[r2SCAN] Re2IrAl2 [I4/mmm], (105) surface: surface energy γ = 2.62 J m-2